Simulation summary

* H2LiNSr2 (space group #62): r2SCAN vibrational entropy at 50 K 12.0 J/(mol K), vibrational entropy at 100 K 36.6 J/(mol K), vibrational entropy at 200 K 84.0 J/(mol K), vibrational entropy at 298 K 123.0 J/(mol K), vibrational entropy at 600 K 209.4 J/(mol K), vibrational entropy at 1000 K 281.4 J/(mol K)
* double perovskite GdNbO6Sr2: r2SCAN vibrational entropy at 50 K 20 J/(mol K), vibrational entropy at 100 K 70 J/(mol K), vibrational entropy at 200 K 166 J/(mol K), vibrational entropy at 298 K 243 J/(mol K), vibrational entropy at 600 K 399 J/(mol K), vibrational entropy at 1000 K 522 J/(mol K)
* AlCrO6Sb (space group #102): r²SCAN+U vibrational entropy at 50 K 2.7 J/(mol K), vibrational entropy at 100 K 18.9 J/(mol K), vibrational entropy at 200 K 70.2 J/(mol K), vibrational entropy at 298 K 123.3 J/(mol K), vibrational entropy at 600 K 250.2 J/(mol K), vibrational entropy at 1000 K 358.2 J/(mol K)
* AlBa3P3 (space group #64): r²SCAN+rVV10 vibrational entropy at 50 K 39.2 J/(mol K), vibrational entropy at 100 K 100.1 J/(mol K), vibrational entropy at 200 K 193.2 J/(mol K), vibrational entropy at 298 K 256.2 J/(mol K), vibrational entropy at 600 K 373.1 J/(mol K), vibrational entropy at 1000 K 461.3 J/(mol K)
* HfB2O5 (space group P21/c): r2SCAN vibrational entropy at 50 K 3.2 J/(mol K), vibrational entropy at 100 K 16.0 J/(mol K), vibrational entropy at 200 K 50.4 J/(mol K), vibrational entropy at 298 K 86.4 J/(mol K), vibrational entropy at 600 K 183.2 J/(mol K), vibrational entropy at 1000 K 273.6 J/(mol K)
* Ag2CaGe2 (space group #139): r2SCAN vibrational entropy at 50 K 29.0 J/(mol K), vibrational entropy at 100 K 80.5 J/(mol K), vibrational entropy at 200 K 154.0 J/(mol K), vibrational entropy at 298 K 201.0 J/(mol K), vibrational entropy at 600 K 287.0 J/(mol K), vibrational entropy at 1000 K 350.0 J/(mol K)
* CaIn2Se4 (space group #66): r²SCAN+rVV10 vibrational entropy at 50 K 44.8 J/(mol K), vibrational entropy at 100 K 115.5 J/(mol K), vibrational entropy at 200 K 217.0 J/(mol K), vibrational entropy at 298 K 282.8 J/(mol K), vibrational entropy at 600 K 401.8 J/(mol K), vibrational entropy at 1000 K 490.7 J/(mol K)
* MgPTe3 (space group #12): r²SCAN+rVV10 vibrational entropy at 50 K 36.0 J/(mol K), vibrational entropy at 100 K 83.0 J/(mol K), vibrational entropy at 200 K 150.0 J/(mol K), vibrational entropy at 298 K 194.5 J/(mol K), vibrational entropy at 600 K 278.5 J/(mol K), vibrational entropy at 1000 K 341.5 J/(mol K)